Simulation summary

Formula	Symmetry	Method	Result
TbOCl	P4/nmm	r2SCAN meta-GGA	wavenumber of the most intense Raman band 526 cm-1; average electronic contribution to the dielectric constant 4.04
Ba2PO3N	Pnma, orthorhombic	r2SCAN meta-GGA	wavenumber of the most intense Raman band 1040 cm-1; percent area of the most intense Raman band 21; scattering efficiency of the strongest Raman-active phonon 61 ×10⁻⁹ per cm per sr; Raman scattering efficiency integrated over the whole spectrum 290 ×10⁻⁹ per cm per sr; average electronic contribution to the dielectric constant 3.62
ordered Mg0.75Cd0.25Te	P-4m2, tetragonal	r²SCAN+rVV10 and r²SCAN	wavenumber of the most intense Raman band 53 cm-1; percent area of the most intense Raman band 34; scattering efficiency of the strongest Raman-active phonon 46 ×10⁻⁹ per cm per sr; Raman scattering efficiency integrated over the whole spectrum 140 ×10⁻⁹ per cm per sr; average electronic contribution to the dielectric constant 5.47
ordered Sr0.2Ca0.8O	C2/m, monoclinic	r2SCAN meta-GGA	wavenumber of the most intense Raman band 216 cm-1; percent area of the most intense Raman band 24; scattering efficiency of the strongest Raman-active phonon 1.1 ×10⁻⁹ per cm per sr; Raman scattering efficiency integrated over the whole spectrum 4.6 ×10⁻⁹ per cm per sr; average electronic contribution to the dielectric constant 3.53
delafossite ScAgO2	-	r2SCAN meta-GGA	wavenumber of the most intense Raman band 389 cm-1; percent area of the most intense Raman band 89; scattering efficiency of the strongest Raman-active phonon 230 ×10⁻⁹ per cm per sr; Raman scattering efficiency integrated over the whole spectrum 260 ×10⁻⁹ per cm per sr; average electronic contribution to the dielectric constant 5.38
CaGeO3 perovskite	Pnma, orthorhombic	r2SCAN meta-GGA	wavenumber of the most intense Raman band 337 cm-1; percent area of the most intense Raman band 29; scattering efficiency of the strongest Raman-active phonon 24 ×10⁻⁹ per cm per sr; Raman scattering efficiency integrated over the whole spectrum 84 ×10⁻⁹ per cm per sr; average electronic contribution to the dielectric constant 4.08
Ag4SO4Te	P213, cubic	r2SCAN meta-GGA	wavenumber of the most intense Raman band 51 cm-1; percent area of the most intense Raman band 17; scattering efficiency of the strongest Raman-active phonon 690 ×10⁻⁹ per cm per sr; Raman scattering efficiency integrated over the whole spectrum 4200 ×10⁻⁹ per cm per sr; average electronic contribution to the dielectric constant 6.35
YbClF	P4/nmm, tetragonal	r2SCAN meta-GGA	wavenumber of the most intense Raman band 122 cm-1; percent area of the most intense Raman band 71; scattering efficiency of the strongest Raman-active phonon 400 ×10⁻⁹ per cm per sr; Raman scattering efficiency integrated over the whole spectrum 570 ×10⁻⁹ per cm per sr; average electronic contribution to the dielectric constant 3.84
AgCuGa2O4	P-6m2	r2SCAN meta-GGA	wavenumber of the most intense Raman band 666 cm-1; percent area of the most intense Raman band 82; scattering efficiency of the strongest Raman-active phonon 550 ×10⁻⁹ per cm per sr; Raman scattering efficiency integrated over the whole spectrum 670 ×10⁻⁹ per cm per sr; average electronic contribution to the dielectric constant 5.55
RbBiS4C4N4	P21212, orthorhombic	r2SCAN meta-GGA	wavenumber of the most intense Raman band 89 cm-1; percent area of the most intense Raman band 23; scattering efficiency of the strongest Raman-active phonon 1300 ×10⁻⁹ per cm per sr; Raman scattering efficiency integrated over the whole spectrum 5400 ×10⁻⁹ per cm per sr; average electronic contribution to the dielectric constant 3.97